First-principles data

Within r2SCAN, BaMg<sub>2</sub>In<sub>3</sub> [Cmcm, No. 63] is found to have a real part of the dielectric function at 633 nm of -10 and an ε″(633 nm) of 27.

BaSrAuZn [F-43m, No. 216] was studied in r2SCAN, where its real part of the dielectric function at 633 nm equals -5.4 and its ε″(633 nm) equals 8.9.

Within r2SCAN, Sc2AsP [P4/mmm] is found to have a real part of the dielectric function at 633 nm of 8.3 and an ε″(633 nm) of 14.

Within r2SCAN, TaRhGa [P6<sub>3</sub>/mmc, No. 194] is found to have a real part of the dielectric function at 633 nm of -4.3 and an ε″(633 nm) of 21.